Computed values

monoclinic RbTlO4C (space group Pm, #6)
functional: DFT-r2SCAN
computed least direct gap: 1.62 eV

Fe2BeSi (space group Fm-3m)
functional: DFT-PBE
density: 6.31 g/cm³
energy above competing phases: -17 meV/atom
cohesive energy: 4.92 eV/atom
states at Fermi level: 0.81 per eV per atom